DFT results

| Compound | Space group | Case | Method | Result |
|---|---|---|---|---|
| Y2Bi2O7 | Cm, No. 8 | - | DFT (r2SCAN) | αe 4.95; electron-polaron binding energy Eb 219 meV; Fröhlich polaron coupling constant for holes 5.26; binding energy of the hole polaron 231 meV; average LO phonon energy 40 meV |
| Ta2Ga | I4/mcm, No. 140 | - | DFT (r2SCAN) | density of states at the Fermi energy 0.46 per eV per atom |
| BaCa2MgSi2O8 | P-3, No. 147 | Si 2p core level, reference: silicon, in space group 227 | DFT (r2SCAN) | BE relative to the VBM 98.92 eV; core-electron binding energy shift (ΔCEBE) 0.13 eV; initial-state CLS -2.06 eV; final-state screening contribution to the chemical shift 2.19 eV |
| LaRh5SbP2 | P4/mmm, No. 123 | - | DFT (r2SCAN) | ε2 at 0.5 eV excluding the intraband (Drude) term 26; ε2 at 0.75 eV excluding the intraband (Drude) term 48; ε2 at 1 eV excluding the intraband (Drude) term 36; ε2 at 1.25 eV excluding the intraband (Drude) term 25; ε2 at 1.5 eV excluding the intraband (Drude) term 15; ε2 at 2 eV excluding the intraband (Drude) term 18 |
| Na2HgBr3Cl | Amm2, No. 38 | - | DFT (r2SCAN) | average distance from Cl to its 4 nearest neighbors 2.773 Å |
| CaPd4Zn2In | R-3m, No. 166 | - | DFT (r2SCAN) | E_form -0.56 eV atom⁻¹ |
| V3Al | P4/mmm, No. 123 | - | r²SCAN with spin–orbit coupling | MAE per unit volume 0.095 MJ/m³; magnetic anisotropy energy (MAE) 0.017 meV per magnetic atom |
| Cu6ZnSi | P-6m2 | - | DFT (r2SCAN) | color coordinate L* 83; a* 2; CIELAB b* 11; metric chroma C*ab 11 |